DFT results

## Cs₂MoBr₅Cl [Fmm2, #42]
r²SCAN+U+rVV10 results
distance to the next valence band of its spin: 0.01 eV

## UFe₈Al₄ [I4/mmm, #139], (110)-oriented surface, half a layer of Fe termination above 2 Al
DFT (r2SCAN) results
surface energy: 1.98 J/m²

## BaSrNiGe [R3m, #160]
r²SCAN+rVV10 results
shear modulus: 7.9 GPa
Young's modulus: 21.1 GPa
Poisson ratio: 0.34
density: 4.47 g/cm³
hydrostatic bulk modulus: 20.6 GPa
universal anisotropy index: 5.9

## La₂FeZnC [P4/mmm, #123]
DFT (r2SCAN) results
width of hyperbolic range: 0.00 eV
mean interband ε2 from 800 to 2500 nm: 38

## BaMg2P2 [Fddd]
r²SCAN+rVV10 results
distance to the next valence band: 0.00 eV

## amorphous 44.6Ta₂O₅–20.7Ga₂O₃–34.7ZrO₂ (mol%)
DFT (r2SCAN) results
remark: a learned potential made the glass
static dielectric constant: 17.982

## YAgTe₂ [P3̄m1, #164]
DFT (LDA) results
bulk modulus: 65 GPa

## Ca2LaInSe4 [P2/m], at 300 K
r²SCAN+rVV10 results
remark: These force constants put the top of the spectrum at 230 cm⁻¹, where frozen waves give 243, so the fit is doubtful
median free path (heat carriers): 14 nm
median speed (heat carriers): 1.7 km/s
median lifetime (heat carriers): 6.6 ps